Calculated properties

crystal; space group; functional; result
lanthanum cobalt fluoride LaCoF7; P21/c, monoclinic; r2SCAN+U; "conventional cell volume 513.7 Å³; number of formula units Z 4"
Cs2AgTaS4; Fddd; HSEsol; "conventional cell volume (Z = 8) 2017 Å³; volume per atom 31.52 Å³"
NbNi4 intermetallic; I4/m, tetragonal; DFT (PBEsol); conventional cell volume (Z = 2) 116.2 Å³
lithium magnesium vanadium oxide LiMg3VO5; Cm, monoclinic; r2SCAN+U; "conventional cell volume (Z = 2) 183.2 Å³; volume per atom 9.160 Å³"
TlMnO(OH)3; C2, monoclinic; r2SCAN+rVV10; "conventional cell volume 365.8 Å³; number of formula units Z 4; volume per atom 10.16 Å³"
NbHfCN; R3m, rhombohedral; TM; "conventional cell volume (hexagonal axes, 12 atoms) 136.5 Å³; volume per atom 11.38 Å³"
K2HfCu2S4; C2/m; DFT (PBEsol); "conventional cell volume 358.1 Å³; number of atoms in the cell 18; volume per atom 19.90 Å³"
NbW4 intermetallic; C2/m, monoclinic; r2SCAN+rVV10; "conventional cell volume 161.2 Å³; number of atoms in the cell 10"
nickel chromium osmium oxide Ni2CrOsO6; R-3, rhombohedral; r2SCAN+U; "conventional cell volume (hexagonal axes) 307.8 Å³; number of atoms in the cell 30"
strontium tin selenide Sr4SnSe5; R-3m, rhombohedral; PET-MAD-S 1.6 (machine-learned potential); "conventional cell volume (hexagonal axes) 908.9 Å³; number of atoms in the cell 30; volume per atom 30.30 Å³"
TaRhCoHg; I-4m2; r2SCAN meta-GGA; "conventional cell volume 120.9 Å³; number of atoms in the cell 8; volume per atom 15.11 Å³"
ordered Sn0.25Ge0.375Si0.375; Pm, monoclinic; DFT-LDA; "conventional cell volume 193.0 Å³; number of atoms in the cell 8; volume per atom 24.13 Å³"